DFT results

Q: What does r²SCAN give for AsGeZr2 in R-3m?
A: The orbital-resolved DOS at E_F for Zr 4d (eV⁻¹ per Zr atom) is 0.65, the orbital-resolved DOS at E_F for Ge 4s (eV⁻¹ per Ge atom) is 0.010, the orbital-resolved DOS at E_F for Ge 4p (eV⁻¹ per Ge atom) is 0.16, the orbital-resolved DOS at E_F for As 4s (eV⁻¹ per As atom) is 0.008 and the orbital-resolved DOS at E_F for As 4p (eV⁻¹ per As atom) is 0.15.